* Ba₅Ga₅Sb (P6̄m2): r2SCAN nearest-neighbour spacing d(Ga–Ga) 2.68 Å, first-neighbor distance r(Ba–Ga) 3.46 Å, first-neighbor distance r(Ba–Sb) 3.46 Å
* Na2SrCaF8 (Imm2): r2SCAN first-neighbor distance r(Ca–F) 2.33 Å, first-neighbor distance r(Na–F) 2.38 Å, first-neighbor distance r(Sr–F) 2.45 Å